Simulation summary

Na14Cd2O9 (space group P-3), Co on Cd's site, in the growth that favours it most | r²SCAN with HSE06 band edges | formation energy ΔEf with the Fermi level at the center of the bandgap: -0.34 eV
tetragonal AuCl (space group I4_1/amd), selenium at the chlorine position, host decomposition products as atomic reservoirs | r²SCAN+rVV10 with HSE06 band edges | formation energy ΔEf with the Fermi level at the center of the bandgap: 0.91 eV
CuMgInTe3 (space group Cm), In vacancy, in the growth that favours it most | r²SCAN+rVV10 with HSE06 band edges | formation energy ΔEf with the Fermi level at the center of the bandgap: 1.50 eV
rhombohedral MgCaSe2 (space group R-3m), fluorine at the selenium position, under the most favorable growth conditions for the defect | r²SCAN with HSE06 band edges | formation energy ΔEf with the Fermi level at the center of the bandgap: 0.59 eV
rhombohedral ZrS2 (space group R-3m), fluorine at the sulfur position, 6c site at fractional coordinates (0, 0, 0.21), growth optimized for forming this defect | r²SCAN+rVV10 with HSE06 band edges | formation energy ΔEf with the Fermi level at the center of the bandgap: 0.21 eV
tetragonal CdHgTe2 (space group P-4m2), mercury-site vacancy, under the most favorable growth conditions for the defect | r²SCAN+rVV10 with HSE06 band edges | formation energy ΔEf with the Fermi level at the center of the bandgap: 1.13 eV
rhombohedral Sb2TeSe2 (space group R3m), antimony-site vacancy, 3a site (0, 0, 0.21), most favorable growth conditions for the defect | r²SCAN+rVV10 with HSE06 band edges | formation energy ΔEf with the Fermi level at the center of the bandgap: -0.13 eV
monoclinic Bi2CaO4 (space group C2/m), calcium antisite on the bismuth site, under the most favorable growth conditions for the defect | r²SCAN with HSE06 band edges | formation energy ΔEf with the Fermi level at the center of the bandgap: 0.84 eV
moskvinite YNa2KSi6O15, hydrogen at an interstitial site, under the most favorable growth conditions for the defect | r²SCAN with HSE06 band edges | formation energy ΔEf with the Fermi level at the center of the bandgap: 1.27 eV
Cd4BeS5 (space group I-4), Li on Be's site, in the growth that favours it most | r²SCAN with HSE06 band edges | formation energy ΔEf with the Fermi level at the center of the bandgap: 0.39 eV
rhombohedral AlF3, fluorine-site vacancy, under the most favorable growth conditions for the defect | r²SCAN with HSE06 band edges | formation energy ΔEf with the Fermi level at the center of the bandgap: 0.02 eV
benitoite-type BaSi4O9, phosphorus at the silicon position, Wyckoff 6k, (x, y, z) = (0.45, 0.03, 0.25), lowest defect E_f over the allowed chemical potential range | r²SCAN with HSE06 band edges | formation energy ΔEf with the Fermi level at the center of the bandgap: 0.82 eV
monoclinic In3BiS4 (space group Cc), erbium at the indium position, 4a site (0.28, 0.08, 0.63), most favorable growth conditions for the defect | r²SCAN+rVV10 with HSE06 band edges (remark: further charges may be stable) | formation energy ΔEf with the Fermi level at the center of the bandgap: 0.55 eV
Sr2MgSb2 (space group Cmc21), Al on Mg's site, in the growth that favours it most | r²SCAN+rVV10 with HSE06 band edges | formation energy ΔEf with the Fermi level at the center of the bandgap: 0.25 eV
B3 MgTe, fluorine at the tellurium position, under the most favorable growth conditions for the defect | r²SCAN+rVV10 with HSE06 band edges | formation energy ΔEf with the Fermi level at the center of the bandgap: 1.63 eV
tetragonal MoZnSr2O6 (space group I4/m), manganese at the zinc position, under the most favorable growth conditions for the defect | r²SCAN with HSE06 band edges | formation energy ΔEf with the Fermi level at the center of the bandgap: -2.24 eV